Calculated properties

| Formula | Space group | Functional | Result |
|---|---|---|---|
| AlBN2 | P-4m2 | r2SCAN | unit-cell volume 32.28 Å³; number of atoms in the cell 4 |
| Sn2SiC | R3m | r2SCAN+rVV10 | unit-cell volume (hexagonal axes) 238.5 Å³; number of formula units Z 3; volume per atom 19.88 Å³ |